Calculated properties

| formula | space group | theory | result |
|---|---|---|---|
| Pd₅Pt₂Ga₃ | No. 12 | DFT (r2SCAN) | Ga 4p electron count per atom (filled states) 2.0; occupied Ga 4p band center relative to the Fermi level -4.23 eV |
| Zr₂V₄Zn₃C₃ | No. 15 | DFT (r2SCAN) | Zr 4d electron count per atom (filled states) 3.1; occupied Zr 4d band center relative to the Fermi level -2.55 eV; V 3d electron count per atom (filled states) 3.9; occupied V 3d band center relative to the Fermi level -2.34 eV; Zn 3d electron count per atom (filled states) 9.9; occupied Zn 3d band center relative to the Fermi level -7.13 eV |
| Hf₄C₂BiSe | No. 187 | DFT (r2SCAN) | Hf 5d electron count per atom (filled states) 3.0; occupied Hf 5d band center relative to the Fermi level -3.71 eV; C 2p electron count per atom (filled states) 3.4; occupied C 2p band center relative to the Fermi level -4.02 eV; Bi 6s electron count per atom (filled states) 1.7; occupied Bi 6s band center relative to the Fermi level -11.83 eV |
| K₂CaCd₂O₄ | No. 12 | DFT (r2SCAN) | K 3p electron count per atom (filled states) 6.0; barycentre of the filled part of the K 3p band referenced to the valence band edge E_v -12.30 eV; Cd 4d electron count per atom (filled states) 9.9; barycentre of the filled part of the Cd 4d band referenced to the valence band edge E_v -6.92 eV; O 2p electron count per atom (filled states) 5.3; barycentre of the filled part of the O 2p band referenced to the valence band edge E_v -1.24 eV |
| RbC8 | Fddd | DFT (r2SCAN) | Rb 4p electron count per atom (filled states) 6.0; occupied Rb 4p band center relative to the Fermi level -13.62 eV; C 2p electron count per atom (filled states) 2.9; occupied C 2p band center relative to the Fermi level -7.97 eV |
| Y₆CoRh₂ | No. 14 | DFT (r2SCAN) | Y 4d electron count per atom (filled states) 2.0; occupied Y 4d band center relative to the Fermi level -1.84 eV; Co 3d electron count per atom (filled states) 8.0; occupied Co 3d band center relative to the Fermi level -1.72 eV; Rh 4d electron count per atom (filled states) 8.5; occupied Rh 4d band center relative to the Fermi level -2.57 eV |
| CaVSbO6 | P-31c | DFT (r2SCAN) | O 2p electron count per atom (filled states) 5.0; barycentre of the filled part of the O 2p band referenced to the valence band edge E_v -1.93 eV |
| YbAlO₃ perovskite | - | DFT (r2SCAN) | O 2p electron count per atom (filled states) 5.1; barycentre of the filled part of the O 2p band referenced to the valence band edge E_v -2.52 eV |
| LaPd₃Ga₉ | No. 12 | DFT (r2SCAN) | La 5d electron count per atom (filled states) 2.3; occupied La 5d band center relative to the Fermi level -2.90 eV; La 4f electron count per atom (filled states) 0.2; occupied La 4f band center relative to the Fermi level -1.82 eV; Pd 4d electron count per atom (filled states) 9.3; occupied Pd 4d band center relative to the Fermi level -3.84 eV |
| Gd₃Au₇Sn₃ | No. 176 | DFT (r2SCAN) | Gd 5d electron count per atom (filled states) 2.2; occupied Gd 5d band center relative to the Fermi level -2.96 eV; Gd 4f electron count per atom (filled states) 7.1; occupied Gd 4f band center relative to the Fermi level -5.72 eV; Au 5d electron count per atom (filled states) 9.6; occupied Au 5d band center relative to the Fermi level -4.82 eV |
| RbFeS₂ | No. 15 | r2SCAN+rVV10 | Rb 4p electron count per atom (filled states) 6.0; barycentre of the filled part of the Rb 4p band referenced to the valence band edge E_v -10.60 eV; Fe 3d electron count per atom (filled states) 6.3; barycentre of the filled part of the Fe 3d band referenced to the valence band edge E_v -3.64 eV; S 3p electron count per atom (filled states) 4.9; barycentre of the filled part of the S 3p band referenced to the valence band edge E_v -2.52 eV |
| Zn₂CoF₆ | No. 15 | r2SCAN+U | Zn 3d electron count per atom (filled states) 10; barycentre of the filled part of the Zn 3d band referenced to the valence band edge E_v -4.10 eV; Co 3d electron count per atom (filled states) 7.1; barycentre of the filled part of the Co 3d band referenced to the valence band edge E_v -2.04 eV; F 2p electron count per atom (filled states) 5.8; barycentre of the filled part of the F 2p band referenced to the valence band edge E_v -3.74 eV |
| Ti₆InC | No. 148 | DFT (r2SCAN) | Ti 3d electron count per atom (filled states) 2.9; occupied Ti 3d band center relative to the Fermi level -1.37 eV; In 5s electron count per atom (filled states) 1.2; occupied In 5s band center relative to the Fermi level -6.38 eV; In 5p electron count per atom (filled states) 2.9; occupied In 5p band center relative to the Fermi level -2.37 eV |
| Au₄GaBi₂Sb | No. 10 | DFT (r2SCAN) | Au 5d electron count per atom (filled states) 9.6; occupied Au 5d band center relative to the Fermi level -4.76 eV; Ga 4s electron count per atom (filled states) 1.6; occupied Ga 4s band center relative to the Fermi level -6.06 eV; Ga 4p electron count per atom (filled states) 2.1; occupied Ga 4p band center relative to the Fermi level -3.61 eV |
| K₃NaP₂O₆F₂ | No. 164 | DFT (r2SCAN) | F 2p electron count per atom (filled states) 5.6; barycentre of the filled part of the F 2p band referenced to the valence band edge E_v -5.53 eV |
| Zr₃TaNi₂ | No. 42 | DFT (r2SCAN) | Zr 4d electron count per atom (filled states) 3.2; occupied Zr 4d band center relative to the Fermi level -1.77 eV; Ta 5d electron count per atom (filled states) 4.0; occupied Ta 5d band center relative to the Fermi level -1.68 eV; Ni 3d electron count per atom (filled states) 8.8; occupied Ni 3d band center relative to the Fermi level -2.49 eV |